Simulation summary

DFT (r2SCAN) predicts that PrPdCd (P-62m) has a root mean square Fermi speed of 0.39 ×10⁶ m/s, a coupling weighted logarithmic mean phonon energy of 9.6 meV, a coupling weighted root mean square phonon energy of 11 meV, a lambda times mean square phonon energy of 60 meV², a phonon energy below which half of lambda lies of 10 meV and a highest phonon energy of 20 meV.
DFT (r2SCAN) gives CsCl-type YMg a root mean square Fermi speed of 0.39 ×10⁶ m/s, a coupling weighted logarithmic mean phonon energy of 14 meV, a coupling weighted root mean square phonon energy of 18 meV, a lambda times mean square phonon energy of 120 meV², a phonon energy below which half of lambda lies of 12 meV and a highest phonon energy of 28 meV.
PBEsol + spin-orbit coupling gives Hf₄C₃N (Pm-3m) a root mean square Fermi speed of 0.78 ×10⁶ m/s, a coupling weighted logarithmic mean phonon energy of 37 meV, a coupling weighted root mean square phonon energy of 52 meV, a lambda times mean square phonon energy of 890 meV², a phonon energy below which half of lambda lies of 60 meV and a highest phonon energy of 88 meV.
DFT (r2SCAN) predicts that Sc3IrZn3Ge2 (P-62m) has a root mean square Fermi speed of 0.36 ×10⁶ m/s, a coupling weighted logarithmic mean phonon energy of 14 meV, a coupling weighted root mean square phonon energy of 18 meV, a lambda times mean square phonon energy of 150 meV², a phonon energy below which half of lambda lies of 17 meV and a highest phonon energy of 32 meV.
DFT (r2SCAN) gives La4Pd3Ag (Pmm2) a root mean square Fermi speed of 0.47 ×10⁶ m/s, a coupling weighted logarithmic mean phonon energy of 7.5 meV, a coupling weighted root mean square phonon energy of 9.0 meV, a lambda times mean square phonon energy of 44 meV², a phonon energy below which half of lambda lies of 8.0 meV and a highest phonon energy of 16 meV.
PBEsol + spin-orbit coupling gives LaOsGe₃ (I4mm) a root mean square Fermi speed of 0.49 ×10⁶ m/s, a coupling weighted logarithmic mean phonon energy of 14 meV, a coupling weighted root mean square phonon energy of 17 meV, a lambda times mean square phonon energy of 110 meV², a phonon energy below which half of lambda lies of 14 meV and a highest phonon energy of 35 meV.
DFT (PBEsol) predicts that Ti₁₅Si₉C (P6₃mc) has a root mean square Fermi speed of 0.20 ×10⁶ m/s, a coupling weighted logarithmic mean phonon energy of 23 meV, a coupling weighted root mean square phonon energy of 28 meV, a lambda times mean square phonon energy of 290 meV², a phonon energy below which half of lambda lies of 23 meV and a highest phonon energy of 70 meV.
DFT (r2SCAN) predicts that Tm₂Au₂Sn (P4₂/mnm) has a root mean square Fermi speed of 0.57 ×10⁶ m/s, a coupling weighted logarithmic mean phonon energy of 7.5 meV, a coupling weighted root mean square phonon energy of 9.1 meV, a lambda times mean square phonon energy of 34 meV², a phonon energy below which half of lambda lies of 7.7 meV and a highest phonon energy of 19 meV.